Crystal & Space group & System & Theory & Remark & Formation energy with Fermi level in mid gap [eV] \\
\hline
Ga$_2$ZnSiAs$_4$ & I-42m & arsenic vacancy defect, at the defect's most favorable μ limit & r2SCAN with HSE06 band edges & - & 2.71 \\
ScY$_2$N$_3$ & P-3m1 & hydrogen interstitial, at the defect's most favorable μ limit & r2SCAN with HSE06 band edges & - & 0.41 \\
Cu3VSe4 & P-43m & V on Cu's site, in the growth that favours it most & r2SCAN with HSE06 band edges & further charges may be stable & 1.22 \\
cesium nitrite (CsNO$_2$) & P3$_1$21 & carbon at the oxygen position, at the chemical potentials of the host's decomposition phases & r2SCAN with HSE06 band edges & further charges may be stable & 6.44 \\
molybdenite (molybdenum disulfide) & P6$_3$/mmc & palladium interstitial, at the defect's most favorable μ limit & r2SCAN+rVV10 with HSE06 band edges & further charges may be stable & 1.20 \\
AlK$_3$As$_2$ & P-1 & aluminum vacancy defect, 2i site, fractional coordinates 0.43, 0.28, 0.08, growth regime where this defect forms most readily & r2SCAN+rVV10 with HSE06 band edges & further charges may be stable & 1.17 \\
SrCa4P8 & C2/m & O on P's site, site 8j at 0.22 0.35 0.73, in the growth that favours it most & r2SCAN with HSE06 band edges & - & 1.37 \\
ZnCdTe$_2$ & P3m1 & zinc vacancy defect, at the defect's most favorable μ limit & r2SCAN+rVV10 with HSE06 band edges & - & 0.55 \\
ScSe$_2$ & C2/m & oxygen at the selenium position, 4i site, fractional coordinates 0.19, 0, 0.72, growth regime where this defect forms most readily & r2SCAN with HSE06 band edges & - & 0.87 \\
BaPF$_7$ & P-1 & potassium at the barium position, at the defect's most favorable μ limit & r2SCAN with HSE06 band edges & further charges may be stable & -1.07 \\
Bi$_2$SrO$_4$ & C2/m & tin at the bismuth position, 4i site, fractional coordinates 0.42, 0, 0.73, growth regime where this defect forms most readily & r2SCAN+rVV10 with HSE06 band edges & - & 1.52 \\
Al$_3$InN$_4$ & Cm & hydrogen interstitial, at the defect's most favorable μ limit & r2SCAN with HSE06 band edges & - & 1.45 \\
hexaindium heptasulfide (In$_6$S$_7$) & P2$_1$/m & selenium at the sulfur position, Wyckoff 2e, fractional coordinates (0.24, 0.25, 0.23), defect formation energy minimized over allowed chemical potentials & r2SCAN with HSE06 band edges & further charges may be stable & 0.05 \\
monoclinic InSe & C2/m & Cl on Se's site, in the growth that favours it most & r2SCAN+rVV10 with HSE06 band edges & - & 0.29 \\
cinnabar-type mercury selenide & - & selenium self-interstitial, at the defect's most favorable μ limit & r2SCAN+rVV10 with HSE06 band edges & - & 1.27 \\
rock-salt strontium sulfide & - & sulfur self-interstitial, at the defect's most favorable μ limit & r2SCAN+rVV10 with HSE06 band edges & - & 1.64 \\
Si$_2$CN$_4$ & Aea2 & indium at the carbon position, at the chemical potentials of the host's decomposition phases & r2SCAN with HSE06 band edges & further charges may be stable & 4.26 \\
TbBi2O4Br & P4/mmm & Sn on Bi's site, in the growth that favours it most & r2SCAN with HSE06 band edges & - & 1.23 \\
bulk Janus 2H-molybdenum sulfide selenide & - & nitrogen at the sulfur position, at the defect's most favorable μ limit & r2SCAN+rVV10 with HSE06 band edges & - & 1.29 \\
GaIn$_3$N$_4$ & Cm & gallium vacancy defect, at the chemical potentials of the host's decomposition phases & r2SCAN with HSE06 band edges & - & 3.86 \\
Cd$_3$MgTe$_4$ & I-42m & indium at the cadmium position, 2b (0 0 0.5), allowed μ$_i$ giving the lowest defect E$_{form}$ & r2SCAN+rVV10 with HSE06 band edges & further charges may be stable & 0.09 \\
monoclinic bismuth oxide & - & bismuth self-interstitial, at the defect's most favorable μ limit & r2SCAN with HSE06 band edges & - & 3.45 \\
Cd$_7$MgO$_8$ & P3m1 & fluorine at the oxygen position, Wyckoff 1b, x = 1/3, y = 2/3, z = 0.89, at the chemical potential limit most favourable to the defect & r2SCAN with HSE06 band edges & further charges may be stable; Its formation energy is below zero at every Fermi level, so either the crystal takes up this defect in bulk, or a competing phase that would limit it isn't listed & -0.97 \\
MgKP$_3$O$_9$ & P-6c2 & carbon at the oxygen position, Wyckoff 12l, (x, y, z) = (0.07, 0.41, 0.12), allowed chemical potentials minimizing the defect's ΔH$_f$ & r2SCAN with HSE06 band edges & - & 4.78 \\